According to DFT (PBEsol), TaPd2 [Immm] has a density of states within about 0.2 eV of the Fermi energy of 0.585 states/eV per atom, an avg. Fermi velocity vF of 5.261 10⁵ m/s, a polarization-averaged intraband plasma energy of 5.598 eV and a directionally averaged resistivity–mean free path product of 9.155 10⁻¹⁶ Ω m². At the r2SCAN meta-GGA level, Ca2Zn2SiAs [P-6m2] shows a density of states within about 0.2 eV of the Fermi energy of 0.480 states/eV per atom, a Voigt–Reuss–Hill shear modulus of 35.35 GPa, a VRH Young's modulus of 87.80 GPa, an elastic stiffness constant C11 of 138.5 GPa, an elastic stiffness constant C12 of 45.63 GPa and an elastic stiffness constant C13 of 27.04 GPa. According to N12-SX, CuSnSb2 [I-42d] has a density of states within about 0.2 eV of the Fermi energy of 0.464 states/eV per atom. At the SCAN level, Pd3Sn4 [C2/m] shows a density of states within about 0.2 eV of the Fermi energy of 0.338 states/eV per atom. According to mBEEF, LuSe3 [Cmcm] has a density of states within about 0.2 eV of the Fermi energy of 0.162 states/eV per atom. According to DFT (PBEsol), UIr2Ge2 [I4/mmm] (remark: not the ground state) has a density of states within about 0.2 eV of the Fermi energy of 1.761 states/eV per atom, a near-EF spin polarization of 69.70 % and a largest on-site spin moment of 1.954 μ_B. According to r2SCAN meta-GGA, CuGePS [R3m] (sheared by +2.25% between the [1-100] and [11-20] axes) has a density of states within about 0.2 eV of the Fermi energy of 0.046 states/eV per atom, a strain energy per atom of 1.313 meV atom⁻¹ and a shear stress of 0.990 GPa. At the AM05 level, InGa3NAs3 [Pm] (under biaxial strain of +3% in the (010) plane, other dimensions fixed) shows a density of states within about 0.2 eV of the Fermi energy of 0.070 states/eV per atom. At the r²SCAN+SOC level, YCuAu2 [I4/mmm] shows a density of states within about 0.2 eV of the Fermi energy of 0.437 states/eV per atom and an avg. Fermi velocity vF of 7.563 10⁵ m/s. At the DFT (PBEsol) level, LaY2In3 [P4/mmm] shows a density of states within about 0.2 eV of the Fermi energy of 0.531 states/eV per atom, a Voigt–Reuss–Hill shear modulus of 26.33 GPa, a VRH Young's modulus of 68.94 GPa, an elastic stiffness constant C11 of 72.27 GPa, an elastic stiffness constant C12 of 53.55 GPa and an elastic stiffness constant C13 of 53.42 GPa. According to GW (G0W0@PBEsol), NiAs-type TiTe has a density of states within about 0.2 eV of the Fermi energy of 0.655 states/eV per atom and an avg. Fermi velocity vF of 2.289 10⁵ m/s. According to AM05, L10 TiIr (uniaxially strained by +0.8% along [110]) has a density of states within about 0.2 eV of the Fermi energy of 0.991 states/eV per atom and an avg. Fermi velocity vF of 4.205 10⁵ m/s.